Calculated properties

* FePt4Pd3 (space group I4/mmm): DFT (PBEsol) electronic DOS in a window of about ±0.2 eV centered on the Fermi energy 1.169 states/eV per atom, spin polarization near the Fermi level -10.03 %, maximum site-projected spin moment 3.210 Bohr magnetons, MAE (positive for easy axis) 0.833 meV atom⁻¹, MAE per unit volume (positive for easy-axis anisotropy) 9.221 MJ/m³, atomic orbital magnetic moment (most magnetic element) 0.074 Bohr magnetons
* vanadium monoselenide (space group No. 194): TPSS (remark: not the ground state) electronic DOS in a window of about ±0.2 eV centered on the Fermi energy 0.565 states/eV per atom, average electron speed at the Fermi level 2.727 10⁵ m/s, spin polarization near the Fermi level 32.53 %, maximum site-projected spin moment 2.398 Bohr magnetons
* PdCuAsO (space group No. 129), biaxial ε_∥ = -0.75%, (001) plane: DFT (r2SCAN) electronic DOS in a window of about ±0.2 eV centered on the Fermi energy 0.529 states/eV per atom, strain energy per atom 1.226 meV atom⁻¹, mean in-plane stress (negative in compression) -1.557 GPa
* AgBaOH (space group No. 129): DFT (LDA) electronic DOS in a window of about ±0.2 eV centered on the Fermi energy 0.122 states/eV per atom
* NiAu2Zn (space group Pmmm): DFT (LDA) electronic DOS in a window of about ±0.2 eV centered on the Fermi energy 0.502 states/eV per atom, average electron speed at the Fermi level 5.896 10⁵ m/s
* Cd5Sn3 (space group P4/mmm): DFT (r2SCAN) electronic DOS in a window of about ±0.2 eV centered on the Fermi energy 0.391 states/eV per atom
* CrV3P4 (space group No. 6), +2% biaxial (001) strain at constant perpendicular cell length: hybrid DFT (HSE06) electronic DOS in a window of about ±0.2 eV centered on the Fermi energy 0.422 states/eV per atom, strain energy per atom 11.77 meV atom⁻¹, mean in-plane stress (negative in compression) 6.937 GPa
* Ru5Ni (space group P-6m2), at 20 GPa: hybrid DFT (HSE06) electronic DOS in a window of about ±0.2 eV centered on the Fermi energy 0.636 states/eV per atom
* CrIr3 (space group No. 221): BLYP electronic DOS in a window of about ±0.2 eV centered on the Fermi energy 0.711 states/eV per atom, average electron speed at the Fermi level 5.799 10⁵ m/s, spin polarization near the Fermi level 40.55 %, maximum site-projected spin moment 1.776 Bohr magnetons
* Rh5Zn (space group Cmmm): DFT (PBEsol) electronic DOS in a window of about ±0.2 eV centered on the Fermi energy 1.310 states/eV per atom, G_Hill 115.6 GPa, aggregate Young's modulus Y (VRH) 301.4 GPa, VRH Poisson's ratio 0.303, longitudinal acoustic velocity (polycrystalline average) 5.866 km s⁻¹, v_t (polycrystal) 3.118 km s⁻¹
* Sc4RhAg3 (space group No. 123): LAK electronic DOS in a window of about ±0.2 eV centered on the Fermi energy 0.755 states/eV per atom
* TiTaCo3Ir (space group No. 160): DFT (LDA) electronic DOS in a window of about ±0.2 eV centered on the Fermi energy 1.456 states/eV per atom, spin polarization near the Fermi level -26.13 %, maximum site-projected spin moment 0.706 Bohr magnetons
* Ir2Ni (space group No. 164): WC electronic DOS in a window of about ±0.2 eV centered on the Fermi energy 1.316 states/eV per atom, average electron speed at the Fermi level 3.871 10⁵ m/s
* LaYOs4 (space group No. 216): PBEsol+SOC electronic DOS in a window of about ±0.2 eV centered on the Fermi energy 1.016 states/eV per atom
* C11b NbSi2 (space group I4/mmm), +4.5% shear strain between [100] and [001]: DFT (r2SCAN) electronic DOS in a window of about ±0.2 eV centered on the Fermi energy 0.291 states/eV per atom, average electron speed at the Fermi level 7.237 10⁵ m/s, strain energy per atom 17.06 meV atom⁻¹, shear component of the stress tensor 8.441 GPa
* SrZnGa (space group No. 194): DFT (PBEsol) electronic DOS in a window of about ±0.2 eV centered on the Fermi energy 0.696 states/eV per atom, Drude plasma energy ħω_p averaged over directions 4.746 eV, basal-plane Drude plasma energy ħω_p 4.332 eV, ħω_p,c 5.481 eV, ⟨ρλ⟩ (orientational average) 12.72 10⁻¹⁶ Ω m², ρ_0λ within the basal plane 14.87 10⁻¹⁶ Ω m²
* Mn2CoSn (space group No. 216), +2.4% strain applied along the [111] axis: revTPSS electronic DOS in a window of about ±0.2 eV centered on the Fermi energy 0.991 states/eV per atom, average electron speed at the Fermi level 2.583 10⁵ m/s, spin polarization near the Fermi level -55.29 %, maximum site-projected spin moment 3.440 Bohr magnetons
* TiNiSi2 (space group No. 31): optB86b-vdW electronic DOS in a window of about ±0.2 eV centered on the Fermi energy 0.372 states/eV per atom
* Pd2BiTe (space group P-6m2): DFT (PBEsol) electronic DOS in a window of about ±0.2 eV centered on the Fermi energy 0.512 states/eV per atom, average electron speed at the Fermi level 5.968 10⁵ m/s, G_Hill 26.27 GPa, aggregate Young's modulus Y (VRH) 73.04 GPa, c11 139.2 GPa, c12 105.0 GPa
* Ti2Nb3Ru5 (space group P4/mmm), +3% shear strain between [001] and [110]: DFT (r2SCAN) electronic DOS in a window of about ±0.2 eV centered on the Fermi energy 0.870 states/eV per atom, strain energy per atom 3.337 meV atom⁻¹, shear component of the stress tensor 2.395 GPa
* Cd2Zr2Zn (space group No. 139): DFT (r2SCAN) electronic DOS in a window of about ±0.2 eV centered on the Fermi energy 0.673 states/eV per atom, Drude plasma energy ħω_p averaged over directions 4.293 eV, basal-plane Drude plasma energy ħω_p 4.911 eV, ħω_p,c 2.655 eV, ⟨ρλ⟩ (orientational average) 14.45 10⁻¹⁶ Ω m², ρ_0λ within the basal plane 10.83 10⁻¹⁶ Ω m²
* CoCu (space group No. 166), external pressure of 10 GPa: DFT (LDA) electronic DOS in a window of about ±0.2 eV centered on the Fermi energy 1.007 states/eV per atom, average electron speed at the Fermi level 3.409 10⁵ m/s, spin polarization near the Fermi level -65.39 %, maximum site-projected spin moment 1.546 Bohr magnetons
* Nb3Au2 (space group No. 139): DFT (PBEsol) electronic DOS in a window of about ±0.2 eV centered on the Fermi energy 0.677 states/eV per atom
* HfCuZn (10-10) (space group No. 189), 17.5 Å thick: HSE12 electronic DOS in a window of about ±0.2 eV centered on the Fermi energy 0.429 states/eV per atom
* Ta4CrMn3 (space group No. 123): DFT (PBEsol) electronic DOS in a window of about ±0.2 eV centered on the Fermi energy 0.581 states/eV per atom, spin polarization near the Fermi level -6.73 %, maximum site-projected spin moment 0.366 Bohr magnetons
* V2B3 (space group Cmcm): hybrid DFT (HSE06) electronic DOS in a window of about ±0.2 eV centered on the Fermi energy 0.292 states/eV per atom
* LaYCu2Si2, (11-20) slab, thickness t ≈ 8 Å (ordered-cell indices): DFT (r2SCAN) electronic DOS in a window of about ±0.2 eV centered on the Fermi energy 0.318 states/eV per atom
* TaGeBi (space group No. 129), in the TaGeSb lattice: DFT (PBEsol) electronic DOS in a window of about ±0.2 eV centered on the Fermi energy 0.293 states/eV per atom
* epsilon-Au3In, +1.5% shear deformation between [010] and [100]: DFT (LDA) electronic DOS in a window of about ±0.2 eV centered on the Fermi energy 0.306 states/eV per atom
* Ti6Cd2Cu (space group Fmmm), +2.25% uniaxial strain along [010]: hybrid DFT (HSE06) electronic DOS in a window of about ±0.2 eV centered on the Fermi energy 0.377 states/eV per atom
* MnNi6In (space group No. 123): MS2 electronic DOS in a window of about ±0.2 eV centered on the Fermi energy 0.480 states/eV per atom, spin polarization near the Fermi level -7.43 %, maximum site-projected spin moment 3.469 Bohr magnetons
* L12 FePd3, biaxial ε_∥ = +4.5%, (110) plane: DFT (PBEsol) electronic DOS in a window of about ±0.2 eV centered on the Fermi energy 0.918 states/eV per atom, average electron speed at the Fermi level 2.914 10⁵ m/s, spin polarization near the Fermi level -49.19 %, maximum site-projected spin moment 3.373 Bohr magnetons, strain energy per atom 57.55 meV atom⁻¹, mean in-plane stress (negative in compression) 13.66 GPa; vs experiment: unstrained FePd3 (Pm-3m): ordered moment 2.86 μB (for Fe, ordered alloy, neutron diffraction)